Task: estimate the HSE06 with spin-orbit coupling result for Cs2CuSb (No. 63).
Answer: computed band gap 1.8 eV